{"formula": "Pd8Cu2Se", "sg": "Immm", "xc": "r²SCAN", "states at the Fermi level per eV per atom of its element (Pd 4d)": 0.54, "states at the Fermi level per eV per atom of its element (Cu 3d)": 0.33, "states at the Fermi level per eV per atom of its element (Se 4p)": 0.51}
{"formula": "Ba2CaTe3", "sg": "P-3m1", "case": "Li_Ca, defect formation energy minimized over growth conditions", "xc": "r2SCAN+rVV10 with HSE06 band edges", "remark": "further charges may be stable", "formation energy with Fermi level at valence band top (charge +1) [eV]": 1.16, "formation energy with Fermi level at valence band top (charge 0) [eV]": 1.14, "formation energy with Fermi level at valence band top (charge -1) [eV]": 1.48}
{"formula": "MgCrO3", "sg": "P-1", "xc": "r2SCAN+U", "field gradient Vzz (Mg) [×10²¹ V/m²]": 0.78, "field gradient's asymmetry (Mg)": 0.45, "quadrupole coupling size (Mg) [MHz]": 3.77, "highest NQR line (Mg) [MHz]": 1.09, "field gradient Vzz (Cr) [×10²¹ V/m²]": -6.83, "field gradient's asymmetry (Cr)": 0.57}
{"formula": "Ti3GaCN", "sg": "P-3m1", "xc": "r²SCAN", "interband ε2 (0.5 eV)": 59, "interband ε2 (0.75 eV)": 42, "interband ε2 (1 eV)": 36, "interband ε2 (1.25 eV)": 31, "interband ε2 (1.5 eV)": 27, "interband ε2 (2 eV)": 21}
{"formula": "Cu5AgAl6", "sg": "P2/m", "xc": "r²SCAN", "states at the Fermi level per eV per atom of its element (Cu 3d)": 0.074, "states at the Fermi level per eV per atom of its element (Ag 4d)": 0.060, "states at the Fermi level per eV per atom of its element (Al 3p)": 0.14}
{"formula": "SrCaSn2Te4", "sg": "P2/m", "xc": "r2SCAN + SOC", "undoped conductivity over relaxation time (600 K) [×10¹⁸ per Ω m s]": 2.8e-05, "undoped conductivity over relaxation time (900 K) [×10¹⁸ per Ω m s]": 0.0026}
{"formula": "Fe5SiB2", "sg": "I4/mcm", "case": "(110) surface", "xc": "r²SCAN", "surface energy [J/m²]": 2.43}
{"formula": "ScMnCoC2", "sg": "I-4m2", "xc": "r²SCAN", "remark": "metallic, and in good metals electrons carry most of the heat", "bulk over shear modulus": 1.75, "longitudinal sound speed [km/s]": 7.05, "transverse sound speed [km/s]": 4.01, "mean sound speed [km/s]": 4.46, "Debye temperature [K]": 610, "minimum lattice thermal conductivity [W/(m K)]": 1.8}
{"formula": "Cd4HgSeTe4", "sg": "Cm", "xc": "r²SCAN", "computed band gap [eV]": 0.64}
{"formula": "Li2AgAl2", "sg": "R-3m", "xc": "r²SCAN", "mean ε2 of the transitions between bands from 800 to 2500 nm": 6.3, "mean absorption of a small sphere in water from 700 to 1350 nm [μm² per μm³]": 8.1, "mean absorption of a small sphere in water from 400 to 700 nm [μm² per μm³]": 12.6}
{"formula": "tetragonal scheelite BiVO4", "case": "Bi_i", "xc": "r2SCAN with HSE06 band edges", "transition level above valence band (+3/+2) [eV]": 2.54, "transition level below conduction band (+3/+2) [eV]": 0.75}
{"formula": "C5H7Cl4N2Sb", "sg": "P21/c", "xc": "r2SCAN+rVV10", "nearest neighbours (N–H) [Å]": 1.01, "nearest neighbours (C–H) [Å]": 1.08, "nearest neighbours (C–N) [Å]": 1.33, "nearest neighbours (H–Cl) [Å]": 2.26, "nearest neighbours (Sb–Cl) [Å]": 2.40}